Computed values

| crystal | symmetry | system | theory | result |
|---|---|---|---|---|
| ZnAlAsS | Cm, #8 | - | r²SCAN | bulk elastic modulus 75 GPa |
| CuBeGaSe3 | Cm | - | r2SCAN shifted to the HSE06 gap | computed absorption threshold measured from the band-gap energy 0.28 eV; direct absorption onset at α = 10 μm⁻¹ 3.00 eV; α_dir(589 nm) 1.1 per μm; ideal solar cell efficiency for a 0.5 μm thick absorber with direct absorption only 20.9 % |
| Sr2SnGeSe4 | P2/m, #10 | - | r2SCAN+rVV10 | formation energy from the elements -1.26 eV per atom |
| BaW6Br3Cl11 | P31c, #159 | - | HSE06 | computed energy band gap 4.26 eV |
| BaCu2Se2 | Pnma | F on Se's site, site 4c at 0.34 0.25 0.46, in the growth that favours it most | r2SCAN with HSE06 band edges | defect formation enthalpy with the Fermi energy at midgap 2.42 eV |
| TlSc4Te7 | P-3m1, #164 | - | r²SCAN | crystallographic density D_x 5.62 g/cm3; energy above the lowest-energy combination of other phases 61 meV per atom; E_coh 4.04 eV per atom; DOS at the Fermi level 0.22 per eV per atom |
| K3AuSe13 | P2/c, #13 | - | HSE06 | computed energy band gap 1.38 eV |
| HgAt2 | P4_2/nmc, #137 | - | rVV10 | formation energy from the elements -0.32 eV per atom |